{"compound": "Er2Rh9B6", "space_group": "P6/mmm", "method": "r2SCAN meta-GGA", "density [g/cm³]": 9.69, "energy above competing phases [meV/atom]": -12, "states at Fermi level [per eV per atom]": 0.17}
{"compound": "AgTaF6", "space_group": "C2/m", "method": "r2SCAN meta-GGA", "energy above hull [meV/atom]": 10, "cohesive energy [eV/atom]": 4.97, "density [g/cm³]": 5.15, "formation energy with spin-orbit coupling [eV/atom]": -2.952}
{"compound": "Zr3TiCo3", "space_group": "C2/m", "method": "r2SCAN meta-GGA", "remark": "metallic, and in good metals electrons carry most of the heat", "bulk over shear modulus": 3.33, "longitudinal sound speed [km/s]": 5.06, "transverse sound speed [km/s]": 2.34, "mean sound speed [km/s]": 2.64, "Debye temperature [K]": 309, "minimum lattice thermal conductivity [W/(m K)]": 0.84}
{"compound": "SnTa2O6", "space_group": "C2/c", "system": "(001) surface, ending in O over O and O, from the bulk band edges", "method": "HSE06 hybrid DFT", "surface electron affinity [eV]": 3.92}
{"compound": "CsNaPbF6", "space_group": "P312", "method": "r²SCAN shifted to the HSE06 gap", "refractive index at long wavelengths": 1.43, "electronic permittivity": 2.04, "refractive index at 589 nm": 1.44, "birefringence at long wavelengths": 0.004, "birefringence at 589 nm": 0.004, "Abbe number": 49}
{"compound": "Mn3CoPtNi", "space_group": "P4mm", "method": "SevenNet-l3i5 (machine-learned potential)", "remark": "without LO-TO splitting", "highest zone-center phonon [cm⁻¹]": 283}
{"compound": "Rb2CaMgSb2", "space_group": "P-4m2", "method": "revTPSS", "formation energy [eV per atom]": -0.72}
{"compound": "SrCaBiAmO6", "space_group": "P-1", "method": "r2SCAN meta-GGA", "electrons per atom (filled shells, Am 5f)": 5.9, "band centre from the valence band top (filled shells, Am 5f) [eV]": -1.33, "electrons per atom (filled shells, O 2p)": 4.9, "band centre from the valence band top (filled shells, O 2p) [eV]": -2.66}
{"compound": "Zr6CoBi2", "space_group": "P-62m", "method": "r2SCAN meta-GGA", "interband ε2 (3 eV)": 16, "interband ε2 (5 eV)": 10}
{"compound": "Gd4OsCl4", "space_group": "C2/c", "method": "r²SCAN+rVV10", "hole mass (along c) [m_e]": 0.75, "hole mass (along a) [m_e]": 9.8, "hole mass (along b) [m_e]": 11}
{"compound": "IrTe6Cl3", "space_group": "R-3c", "method": "r²SCAN+rVV10", "electrons per atom (filled shells, Cl 3p)": 5.5, "band centre from the valence band top (filled shells, Cl 3p) [eV]": -2.63}
{"compound": "Ti3O3N2", "space_group": "Cmcm", "system": "neutral vacancy on the oxygen sublattice (V(O)), site 8f at 0 0.04 0.12, O-rich", "method": "r2SCAN meta-GGA", "unrelaxed formation energy [eV]": 5.88, "change of net moment [μB]": 0.0}
{"compound": "Mg3Mn3Se4Te2", "space_group": "P3m1", "system": "+2% biaxial strain in the (0001) plane", "method": "r2SCAN meta-GGA", "remark": "not the ground state", "volume [Å³ per atom]": 28.8}
{"compound": "In4Se3", "space_group": "Pnnm", "method": "AM05", "formation energy [eV per atom]": -0.40}
{"compound": "a-Ge22As14Te11Se53 (at.%)", "method": "r²SCAN+rVV10", "remark": "a learned potential made the glass", "electronic dielectric constant": 7.68, "static dielectric constant": 11.6}
{"compound": "Sc2TeO6", "space_group": "P42/mnm", "system": "vacancy on the oxygen sublattice (V(O)), site 4f at 0.29 0.29 0", "method": "r²SCAN with HSE06 band edges", "remark": "further charges may be stable", "zero phonon line (electron capture at charge +1) [eV]": 2.52, "relaxation energy (electron capture at charge +1) [eV]": 1.20, "mean phonon energy (electron capture at charge +1) [meV]": 64, "lower bound on the Huang Rhys factor (electron capture at charge +1)": 18.8, "classical barrier to nonradiative capture (electron capture at charge +1) [eV]": 0.36, "emission peak if radiative (electron capture at charge +1) [eV]": 1.32}
{"compound": "(10-12)-oriented SrBiTaO6 surface", "space_group": "P-31c", "system": "2 O termination above O, from the bulk band edges", "method": "r2SCAN meta-GGA", "surface ionization energy [eV]": 7.61}
{"compound": "(01-12)-oriented Sc3CuGa2 surface", "space_group": "P-3m1", "method": "r2SCAN meta-GGA", "surface energy [J/m²]": 1.42}
{"compound": "β-Al2TiO5", "space_group": "Cmcm", "system": "n-type carriers", "method": "HSE06 with spin–orbit coupling", "Seebeck coefficient at 600 K (doping 1e+18 per cm³) [μV/K]": -736, "Seebeck coefficient at 600 K (doping 1e+19 per cm³) [μV/K]": -538, "Seebeck coefficient at 600 K (doping 1e+20 per cm³) [μV/K]": -344, "Seebeck coefficient at 600 K (doping 1e+21 per cm³) [μV/K]": -176}
{"compound": "H5NCl2", "space_group": "Imm2", "system": "+5.4% shear strain between [010] and [001]", "method": "rev-vdW-DF2", "remark": "doubtful", "hole mass (harmonic mean over directions) [m_e]": 4.500}
{"compound": "Hg2Pb3S4Se", "space_group": "I-4m2", "method": "r2SCAN meta-GGA", "remark": "doubtful", "electron effective mass [electron masses]": 1.03}
{"compound": "xenotime-type HoAsO4", "system": "free holes", "method": "r²SCAN with spin–orbit coupling", "Seebeck coefficient at 900 K (doping 1e+18 per cm³) [μV/K]": 875, "Seebeck coefficient at 900 K (doping 1e+19 per cm³) [μV/K]": 676, "Seebeck coefficient at 900 K (doping 1e+20 per cm³) [μV/K]": 478, "Seebeck coefficient at 900 K (doping 1e+21 per cm³) [μV/K]": 281}
{"compound": "FrZnAs", "space_group": "P63/mmc", "system": "substitutional cadmium on the zinc site (Cd(Zn)), 1 in 8", "method": "RS-DDH", "calculated widest gap near the Fermi level [eV]": 0.468, "calculated gap between filled and empty levels [eV]": 0.468}
{"compound": "TiTaAl6", "space_group": "P4/mmm", "method": "r2SCAN meta-GGA", "elastic constant (C11) [GPa]": 241, "elastic constant (C12) [GPa]": 99.0, "elastic constant (C13) [GPa]": 52.0, "elastic constant (C33) [GPa]": 270, "elastic constant (C44) [GPa]": 114, "elastic constant (C66) [GPa]": 148}
{"compound": "Zr3Ni4Si3Ge", "space_group": "Imm2", "method": "optB86b-vdW", "density of states within about 0.4 eV of the Fermi level [states/eV per atom]": 0.415}
{"compound": "MgGeAs2", "space_group": "I-42d", "method": "r²SCAN+rVV10", "density [g/cm³]": 4.20, "energy above competing phases [meV/atom]": 13, "cohesive energy [eV/atom]": 3.35}
{"compound": "FrNiAlF6", "space_group": "Imma", "method": "HSE06 hybrid DFT", "calculated band gap [eV]": 6.38}
{"compound": "CaScAg4", "space_group": "Cmmm", "method": "r2SCAN meta-GGA", "states at the Fermi level [per eV per atom]": 0.54}
{"compound": "Tb3Cu3Sb4", "space_group": "I-43d", "system": "substitutional oxygen on the antimony site (O(Sb)), in the growth that favours it most", "method": "r²SCAN with HSE06 band edges", "formation energy with Fermi level in mid gap [eV]": 3.97}
{"compound": "Cs2Zn4V4O15", "space_group": "C2/c", "method": "r2SCAN meta-GGA", "distance to the next valence band [eV]": 0.00}
{"compound": "Pm-3m FeCo(110) on R-3m Cs2O(0001)", "method": "r²SCAN+rVV10 with HSE06 band edges", "remark": "this method failed a lab check: a barrier's change between two metals on one substrate", "electron barrier [eV]": 1.66, "hole barrier [eV]": 0.61}
{"compound": "BaZnMnTe3", "space_group": "Cmcm", "system": "at 300 K", "method": "r²SCAN+rVV10", "lattice thermal conductivity within one 100 nm grain (a) [W/(m K)]": 1.2, "lattice thermal conductivity within one 100 nm grain (b) [W/(m K)]": 0.55, "lattice thermal conductivity within one 100 nm grain (c) [W/(m K)]": 0.50}